| crystal | space group | case | functional | remark | result |
|---|---|---|---|---|---|
| Sr3Au4Si4 | Immm | - | r2SCAN | - | free-carrier plasma frequency 4.01 eV; root mean square (RMS) electron velocity on the Fermi surface 5.65 ×10⁵ m/s; interconnect figure of merit ρλ 18.3 ×10⁻¹⁶ Ω m²; lowest plasma frequency ω_p 3.45 eV; largest principal value of ω_p 4.64 eV; resistivity–mean free path product along the best axis 14.4 ×10⁻¹⁶ Ω m² |
| Mn2RuC6N6 | P-31m | - | PBEsol | doubtful | hole conductivity effective mass (directional harmonic mean) 1.140 m0 |
| AgAuSe4 | P2/c | at 600 K | r2SCAN | - | median v_g of heat-carrying phonons along the direction of lowest κ 1.0 km/s; median lifetime of the phonons responsible for heat conduction along the hardest heat-flow direction 11 ps |
| Sc2NiPt3Ga2 | P3m1 | - | r2SCAN | - | shear modulus of elasticity 45.2 GPa; Young's modulus 124 GPa; lateral contraction ratio ν 0.37; crystal density 11 g cm⁻³; bulk modulus of elasticity 154 GPa; universal anisotropy factor A_U 0.27 |
| Na4TiO4 | P-1 | H_i^× center, 36-atom supercell, referenced to the pure elements | rVV10 | doubtful: it includes the strain energy of another functional's geometry | formation enthalpy 1.73 eV |
| Eu2GeS4 | P21 | - | r2SCAN | - | average Bader charge of Eu 1.53 e; average Bader charge of Ge 1.38 e; average Bader charge of S -1.11 e |
| VAlB4 | Immm | - | r2SCAN | - | K_0 220 GPa |
| URh2Si2 | P4/nmm | - | PET-OMat-S (machine-learned potential) | - | polycrystalline shear modulus in the Voigt-Reuss-Hill approximation 59.03 GPa; Young's modulus (Voigt–Reuss–Hill average) 157.5 GPa; elastic constant C11 228.1 GPa; elastic constant C12 117.1 GPa; elastic constant C13 122.2 GPa; elastic constant C33 246.6 GPa |
| HfVTe4 | P2/m | - | r2SCAN+rVV10 | - | average Bader charge of Hf 1.75 e; average Bader charge of V 1.16 e; average Bader charge of Te -0.73 e |
| Ag2PdO2 | Immm | on the r2SCAN structure | DD-r2SCANH with spin-orbit coupling | - | theoretical minimum direct band gap 1.99 eV |
| CaScIn2 | Fm-3m | - | r2SCAN | - | L* 80; CIELAB a* -2; colour coordinate b* -2; CIELAB chroma C* 3 |
| AgZn4 | Immm | - | r2SCAN | - | Ag 4d contribution to N(E_F) in states per eV per Ag atom 0.031; Zn 3d contribution to N(E_F) in states per eV per Zn atom 0.005 |
| PbZrO3 | Amm2 | negative charge carriers (e⁻) | r2SCAN with spin–orbit coupling | - | thermopower at 900 K for a doping level of 1e+18 cm⁻³ -586 μV/K; thermopower at 900 K for a doping level of 1e+19 cm⁻³ -389 μV/K; thermopower at 900 K for a doping level of 1e+20 cm⁻³ -201 μV/K; thermopower at 900 K for a doping level of 1e+21 cm⁻³ -72 μV/K |
| LuRuB2 | Pnma | - | r2SCAN | - | L* 77; CIELAB a* -3; colour coordinate b* 9; CIELAB chroma C* 10 |
| TaNb3(PO4)6 | R3 | - | r2SCAN | - | formation enthalpy -2.62 eV per atom |
| CaCuSb | P-6m2 | - | HSE06 | - | theoretical band gap with SOC 0.00 eV |
| SnP | P-3m1 | - | G0W0@r2SCAN | - | hot-electron lifetime at 2 eV (G0W0) 11.0 fs; G₀W₀ IMFP for 2 eV electrons 7.4 nm; G₀W₀ IMFP for 5 eV electrons 1.8 nm; τ_h at 2 eV (G₀W₀) 11.8 fs; inelastic mean free path (IMFP) of 2 eV holes from G₀W₀ 8.1 nm |
| CaPuV2O8 | I-4m2 | - | r2SCAN | - | net magnetic moment μ 0.33 Bohr magnetons per atom |
| LaCu11Ga | C2/m | - | r2SCAN | - | volume per atom 13.6 Å3/atom |
| Yb2O2(CN2) | P-3m1 | at 300 kelvin | r2SCAN | - | 50% thermal conductivity accumulation frequency at 100 nm grain size 84 cm^-1; 90% thermal conductivity accumulation frequency at 100 nm grain size 172 cm^-1 |
| marcasite-type OsAs2 | - | - | r2SCAN | - | CBM effective mass 0.77 m0 |
| Cs2Cu2HfS4 | C2/m | - | r2SCAN | - | volume per atom 23.3 Å3/atom |
| SrMg(CO3)2 | R-3 | - | r2SCAN | - | crystal density 3.36 g cm⁻³; energy relative to competing phases 10 meV per atom; energy of cohesion 5.91 eV per atom |
| La2Bi2Ti3O12 | Fmm2 | - | GW (G0W0@r2SCAN) | - | theoretical minimum direct band gap 4.17 eV; QP renormalization factor Z_VBM 0.75; spectral weight of the quasiparticle peak at the CBM 0.76; theoretical band gap with SOC 3.97 eV; theoretical SOC-corrected minimum direct gap 4.13 eV |
| Tb3Al | Pm-3m | - | r2SCAN | - | EFG V_zz (Al) 0.00 ×10²¹ V/m² |
| TaNb5Sn2 | P-4m2 | - | r2SCAN | - | L* 79; CIELAB a* 1; colour coordinate b* 2; CIELAB chroma C* 2 |
| NbNi9Cu2 | P4/mmm | - | r2SCAN | - | Nb 4d orbital occupancy per atom 4.4; E_F-referenced center of mass of the occupied Nb 4d partial DOS -3.54 eV; Ni 3d orbital occupancy per atom 8.8; E_F-referenced center of mass of the occupied Ni 3d partial DOS -2.05 eV; Cu 3d orbital occupancy per atom 9.7; E_F-referenced center of mass of the occupied Cu 3d partial DOS -2.92 eV |
| GaN with a Ti0.7La0.3O1.85 overlayer | - | - | dielectric-dependent PBE0 | a learned potential made the glass | theoretical band gap of the dielectric 4.973 eV |
| Zr5Pb3As | P63/mcm | - | r2SCAN | - | imaginary part of the dielectric constant due to interband transitions at 3 eV 15; imaginary part of the dielectric constant due to interband transitions at 5 eV 12 |
| Ni2AuGe4 | R-3m | - | r2SCAN | - | shear modulus of elasticity 39.1 GPa; Young's modulus 106 GPa; lateral contraction ratio ν 0.35; crystal density 9.06 g cm⁻³; bulk modulus of elasticity 121 GPa; universal anisotropy factor A_U 0.90 |
| defect chalcopyrite CoGa2S4 | - | at 300 kelvin | r2SCAN | - | phononic part of the thermal conductivity for heat flow along the crystallographic a axis 15 W/(m·K); phonon thermal conductivity along b 15 W/(m·K); c-axis lattice thermal conductivity 20 W/(m·K) |
| Tl2CaO2 | R-3m | - | r2SCAN with spin–orbit coupling | - | spin-orbit-induced spin splitting in the valence band 0.00 meV; linear spin-splitting coefficient for holes 0.00 eV Å; spin splitting of the conduction band 0.00 meV; spin-splitting strength α in the conduction band 0.00 eV Å |